Computed values

Compound	Symmetry	Method	Result
C₁₆H₁₀F₁₀KNO	P1̄, No. 2	r2SCAN+rVV10	C–H nearest-neighbor distance 1.09 Å; C–F nearest-neighbor distance 1.33 Å; C–N nearest-neighbor distance 1.36 Å; C–O nearest-neighbor distance 1.43 Å; K–O nearest-neighbor distance 2.64 Å
V3O4F2	Pc	r2SCAN+U	V–O nearest-neighbor distance 1.76 Å; V–F nearest-neighbor distance 2.06 Å